Calculated properties

We ran SevenNet-0 (machine-learned potential) on Ir3RuTe8 [R-3, No. 148] (remark: without LO-TO splitting) and found that its highest phonon wavenumber at q = 0 (without LO–TO splitting) is 163 cm⁻¹.
We ran GGA-PBEsol on CsLi2Sb [Fm-3m, No. 225] (remark: without LO-TO splitting) and found that its highest phonon wavenumber at q = 0 (without LO–TO splitting) is 189 cm⁻¹.
When BaZnOSe [Cmcm, No. 63] is calculated with r²SCAN (remark: without LO-TO splitting), the highest phonon wavenumber at q = 0 (without LO–TO splitting) is 596 cm⁻¹.
We ran GGA-PBEsol on CaNi2InZn2 [P-3m1] (remark: without LO-TO splitting) and found that its highest phonon wavenumber at q = 0 (without LO–TO splitting) is 213 cm⁻¹.
When SnSTe [I212121] (-3% uniaxial strain along [100]) is calculated with SevenNet-l3i5+D3(BJ) (machine-learned potential) (remark: doubtful: it relaxed to a cell whose proportions differ from the given one's by over 8%; without LO-TO splitting), the highest phonon wavenumber at q = 0 (without LO–TO splitting) is 294 cm⁻¹.
We ran GGA-PBEsol on Zn3Ga2Se6 [R3, No. 146] (remark: without LO-TO splitting) and found that its highest phonon wavenumber at q = 0 (without LO–TO splitting) is 249 cm⁻¹.
We ran MACE-MPA-0 (machine-learned potential) on Pt2NiAg [P4/mmm, No. 123] (remark: without LO-TO splitting) and found that its highest phonon wavenumber at q = 0 (without LO–TO splitting) is 224 cm⁻¹.
When GeSc2Se2Te2 [R-3m, No. 166] is calculated with DFT-LDA (remark: without LO-TO splitting), the highest phonon wavenumber at q = 0 (without LO–TO splitting) is 261 cm⁻¹.
We ran PET-OMat-S (machine-learned potential) on MoCr5 [C2/m, No. 12] (remark: without LO-TO splitting) and found that its highest phonon wavenumber at q = 0 (without LO–TO splitting) is 330 cm⁻¹.
We ran GGA-PBEsol on AuZnGe [F-43m, No. 216] (remark: without LO-TO splitting) and found that its highest phonon wavenumber at q = 0 (without LO–TO splitting) is 157 cm⁻¹.
When Pb3GeO [Imma, No. 74] is calculated with MACE-MPA-0 (machine-learned potential) (remark: without LO-TO splitting), the highest phonon wavenumber at q = 0 (without LO–TO splitting) is 266 cm⁻¹.
We ran HSE on chalcopyrite magnesium germanium phosphide (at 1.5 GPa) (remark: without LO-TO splitting) and found that its highest phonon wavenumber at q = 0 (without LO–TO splitting) is 403 cm⁻¹.